{"compound": "Cu2GeSeTe2", "space_group": "Cm", "method": "r2SCAN", "unit cell volume (Z = 2) [Å³]": 300.3}
{"compound": "monoclinic K₄Rb₂O₃", "space_group": "C2/m", "method": "HSE06", "cell volume V (Z = 2) [Å³]": 418.1}
{"compound": "Nb4TaN5", "space_group": "C2/m", "method": "PBE", "unit cell volume (20 atoms) [Å³]": 217.2}
{"compound": "orthorhombic RuSe₂", "space_group": "Pnnm", "method": "r2SCAN+rVV10", "unit cell volume (Z = 2) [Å³]": 109.3}
{"compound": "tetragonal Tl₂Sb", "space_group": "I4/mcm", "method": "r2SCAN", "cell volume V [Å³]": 385.7, "number of atoms in the cell": 12}
{"compound": "cubic Al₅Mg₂₄", "space_group": "I4̄3m", "method": "PBEsol", "unit cell volume (58 atoms) [Å³]": 1272}
{"compound": "HgZnSSe", "space_group": "R3m", "method": "PET-OMAD-S (machine-learned potential)", "unit cell volume (hexagonal axes) [Å³]": 854.0, "number of formula units Z": 9, "volume per atom [Å³]": 23.72}
{"compound": "alpha-WB", "space_group": "I4₁/amd", "method": "SevenNet-0 (machine-learned potential)", "unit cell volume [Å³]": 168.9, "number of formula units Z": 8, "volume per atom [Å³]": 10.56}
{"compound": "Mg4NiPdGe2", "space_group": "P-6m2", "method": "SG4", "cell volume [Å³]": 135.1, "number of formula units Z": 1, "volume per atom [Å³]": 16.89}
{"compound": "tetragonal AgWTaTi", "space_group": "P4mm", "method": "AM05", "unit cell volume [Å³]": 65.86, "number of formula units Z": 1, "volume per atom [Å³]": 16.47}
{"compound": "hexagonal ordered Cs₀.₅Rb₀.₅LaO₂", "space_group": "P6̄m2", "method": "SevenNet-l3i5 (machine-learned potential)", "unit cell volume [Å³]": 166.8, "number of atoms in the cell": 8, "volume per atom [Å³]": 20.84}
{"compound": "tetragonal PtLaAl", "space_group": "P4/nmm", "method": "r2SCAN+SOC", "unit cell volume [Å³]": 132.6, "number of atoms in the cell": 6}
{"compound": "orthorhombic Sn₃Mn₉Nd₃Ge₂", "space_group": "Amm2", "method": "PBE", "unit cell volume [Å³]": 648.7, "number of atoms in the cell": 34}
{"compound": "orthorhombic Cu₂PdCa₂", "space_group": "Immm", "method": "r2SCAN", "volume of the unit cell [Å³]": 200.4, "number of formula units Z": 2}
{"compound": "tetragonal RhV₅Si₂", "space_group": "P4̄m2", "method": "PET-OMat-S (machine-learned potential)", "cell volume V (8 atoms) [Å³]": 104.5}
{"compound": "tetragonal InCuTiMg", "space_group": "P4mm", "method": "r2SCAN", "cell volume V (4 atoms) [Å³]": 70.15}
{"compound": "trigonal PtSnTiS₆", "space_group": "P3m1", "method": "r2SCAN+D3(BJ)", "cell volume V [Å³]": 183.6, "number of formula units Z": 1, "volume per atom [Å³]": 20.40}
{"compound": "B1 LiF", "method": "SevenNet-l3i5 (machine-learned potential)", "unit cell volume (Z = 4) [Å³]": 68.17, "volume per atom [Å³]": 8.521}
{"compound": "RhCuAl4", "space_group": "I422", "method": "PBEsol", "volume of the conventional unit cell [Å³]": 179.6, "number of atoms in the cell": 12}
{"compound": "tetragonal TiYGe", "space_group": "P4/nmm", "method": "PET-OMAD-S (machine-learned potential)", "volume of the conventional unit cell (6 atoms) [Å³]": 122.0}
{"compound": "rhombohedral Sc₂BNH", "space_group": "R3̄m", "method": "PBE", "volume of the unit cell (hexagonal axes, 30 atoms) [Å³]": 307.5, "volume per atom [Å³]": 10.25}
{"compound": "CdSbSe3", "space_group": "C2/m", "method": "PBE+D3(BJ)", "unit cell volume (20 atoms) [Å³]": 540.7}
{"compound": "ZnIn2I4", "space_group": "P21", "method": "r2SCAN+rVV10", "cell volume V (Z = 2) [Å³]": 533.8}
{"compound": "orthorhombic PtRb₂Se₂", "space_group": "Immm", "method": "r2SCAN+rVV10", "cell volume V (10 atoms) [Å³]": 287.0}
{"compound": "rhombohedral ordered AlP₀.₂As₀.₆Sb₀.₂", "space_group": "R3m", "method": "SevenNet-l3i5 (machine-learned potential)", "unit cell volume (hexagonal axes) [Å³]": 726.2, "number of atoms in the cell": 30}
{"compound": "BaLa2Se3", "space_group": "P-3m1", "method": "HSE06", "unit cell volume [Å³]": 182.6, "number of formula units Z": 1}
{"compound": "Mg4Sc3Ag", "space_group": "Im-3m", "method": "SevenNet-l3i5 (machine-learned potential)", "volume of the conventional unit cell (16 atoms) [Å³]": 355.1}
{"compound": "WRuCoCu", "space_group": "Pmmm", "method": "HSE06", "cell volume (Z = 1) [Å³]": 50.42}
{"compound": "Nb2MoIn9", "space_group": "Fmmm", "method": "PBEsol", "unit-cell volume [Å³]": 963.7, "number of formula units Z": 4}
{"compound": "LaPtSi2", "space_group": "Cmcm", "method": "PBEsol", "unit-cell volume [Å³]": 307.2, "number of atoms in the cell": 16}
{"compound": "ScBi2O4Cl", "space_group": "P4/mmm", "method": "SevenNet-l3i5 (machine-learned potential)", "unit cell volume (Z = 1) [Å³]": 130.8, "volume per atom [Å³]": 16.35}
{"compound": "hexagonal BP", "space_group": "P6̄m2", "method": "MACE-MPA-0 (machine-learned potential)", "unit cell volume (Z = 1) [Å³]": 21.59, "volume per atom [Å³]": 10.80}